Computed values

With DFT-PBEsol, we obtain for MgIn2P2 (space group P6_3/mmc) a conventional cell volume (Z = 2) of 224.3 Å³ and a volume per atom of 22.43 Å³.
With PET-OMat-S (machine-learned potential), we obtain for ordered BaSr0.5Ca3.5Mg (space group I4mm) a conventional cell volume of 1030 Å³ and a number of atoms in the cell of 24.
Calculations on B2Al3P2As3 (space group R3m) with PET-MAD-S 1.6 (machine-learned potential) yield a conventional cell volume (hexagonal axes) of 545.6 Å³ and a number of atoms in the cell of 30.
With DFT-PBE, we obtain for Cs2AuInI6 (space group P4/mmm) a conventional cell volume (10 atoms) of 433.0 Å³.